1. CaPbTeO6 (P312): r2SCAN meta-GGA EFG tensor eigenvalue V_zz for Ca -0.43 ×10²¹ V/m², Ca-site field-gradient asymmetry parameter 0.00, abs(C_Q) for Ca 0.429 MHz, maximum calcium nuclear quadrupole resonance (NQR) frequency 0.092 MHz, EFG tensor eigenvalue V_zz for Pb 18.1 ×10²¹ V/m², Pb-site field-gradient asymmetry parameter 0.00
2. YRuAl (P-62m): TM N(E) within ~0.2 eV of E_F 0.585 states/eV per atom
3. PaPd6Tl (P4/mmm): r2SCAN meta-GGA V/N 17 Å³ per atom
4. Sc2Zr3N4 (P-3m1): r2SCAN meta-GGA V/N 13 Å³ per atom